Simulation summary

crystal & method & unit cell volume [Å³] & number of formula units Z \\
\hline
chalcopyrite CaGeN₂ & r2SCAN & 210.2 & 4 \\